Computed values

- Bi1 In2 Sb1 (P4mm): PBE+D3(BJ) volume of the conventional unit cell (Z = 1) 114.3 Å³
- F6 N1 O1 P1 (P1): r2SCAN+rVV10 volume of the conventional unit cell (Z = 1) 101.8 Å³, volume per atom 11.31 Å³
- Br3 K1 (P-1): LDA volume of the conventional unit cell 265.9 Å³, number of atoms in the cell 8
- Cl6 Mn1 Sc1 (C2): r2SCAN+U+rVV10 volume of the conventional unit cell 389.9 Å³, number of atoms in the cell 16
- Al1 Mn1 Si1 (P4/mmm): GGA-PBE volume of the conventional unit cell 73.38 Å³, number of formula units Z 2
- N3 O10 Rb1 Ti1 (P2_1): r2SCAN+rVV10 volume of the conventional unit cell (Z = 2) 410.7 Å³
- Al1 As1 B1 Sb1 (R3m): r²SCAN volume of the conventional unit cell (hexagonal axes) 255.2 Å³, number of formula units Z 3
- Li4CdZnIn4Se4S6 (Pmc21): r2SCAN+rVV10 volume of the conventional unit cell (40 atoms) 947.2 Å³
- Ge1 O6 Si1 Sn1 (P312): rigid-ion Morse (force field) volume of the conventional unit cell (Z = 1) 89.13 Å³
- Au3 Pt1 (C2/m): LDA volume of the conventional unit cell (Z = 2) 129.5 Å³, volume per atom 16.19 Å³
- V5Ru3 (Cmmm): HSE12 volume of the conventional unit cell 206.9 Å³, number of formula units Z 2
- sinoite (Si2N2O): GGA-PBEsol volume of the conventional unit cell 239.8 Å³, number of atoms in the cell 20
- Al2 As4 Ga1 Sc1 (C2/m): r²SCAN volume of the conventional unit cell (Z = 2) 305.8 Å³
- Pt1 Sn1 Zr6 (Pm-3): r²SCAN volume of the conventional unit cell (Z = 1) 168.9 Å³
- C2 Y3 (C2/m): HSE volume of the conventional unit cell (Z = 2) 213.8 Å³
- Bi1 N9 (P-1): r2SCAN+rVV10 volume of the conventional unit cell 268.8 Å³, number of formula units Z 2, volume per atom 13.44 Å³
- Ca15Mg6Sb4As2S12 (C2/m): r2SCAN+rVV10 volume of the conventional unit cell (Z = 2) 1930 Å³
- InB3As4 (Cm): OFR2 volume of the conventional unit cell 270.2 Å³, number of formula units Z 2, volume per atom 16.89 Å³
- RbTlS2 (R-3m): r2SCAN+rVV10 volume of the conventional unit cell (hexagonal axes, 12 atoms) 317.4 Å³
- Ta2MoTe3S3 (Cm): r2SCAN+D3(BJ) volume of the conventional unit cell 410.4 Å³, number of atoms in the cell 18
- As4 Ba1 S4 Sc7 (Pmmm): r²SCAN volume of the conventional unit cell 333.3 Å³, number of formula units Z 1
- C5 Hf1 Ta4 (R-3m): GGA-PBEsol volume of the conventional unit cell (hexagonal axes, 30 atoms) 335.0 Å³, volume per atom 11.17 Å³
- Ba1 Mg2 Sb2 (Pnma): r2SCAN+rVV10 volume of the conventional unit cell (Z = 4) 627.2 Å³
- Ge5 Si3 (Amm2): GFN1-xTB (tight binding) volume of the conventional unit cell 374.5 Å³, number of atoms in the cell 16
- Cl1 F1 Yb1 (P4/nmm): r²SCAN (remark: doubtful: two programs disagree under PBEsol) volume of the conventional unit cell (Z = 2) 94.49 Å³
- Al2 Ir1 Rh1 (P4/mmm): GGA-PBEsol volume of the conventional unit cell 52.99 Å³, number of atoms in the cell 4
- Ir2 Nb1 O8 W1 (Pmmm): GGA-PBE volume of the conventional unit cell (Z = 1) 137.2 Å³, volume per atom 11.43 Å³
- K3 Te4 Tl4 (Immm): GGA-PBEsol volume of the conventional unit cell 791.1 Å³, number of atoms in the cell 22
- Hg1 Mg2 S4 Zn1 (P3m1): HISS volume of the conventional unit cell 179.7 Å³, number of formula units Z 1, volume per atom 22.46 Å³
- Pt8 Ta1 Zr1 (Cmmm): HSE volume of the conventional unit cell (Z = 2) 316.7 Å³
- Mn1 Ni1 Pb2 Y2 (P-4m2): PET-OMat-S (machine-learned potential) volume of the conventional unit cell (Z = 1) 140.5 Å³
- Cl1 F2 K1 (R-3m): PET-MAD-S 1.6 (machine-learned potential) volume of the conventional unit cell (hexagonal axes) 276.6 Å³, number of atoms in the cell 12